{"formula": "wurtzite ZnO", "sg": "P63mc", "case": "Al on Zn's site next to Al on Zn's site", "xc": "r²SCAN", "lowest energy found relative to the nearest-neighbour configuration for defects 4.56 Å apart in charge state +2 [eV]": -0.26}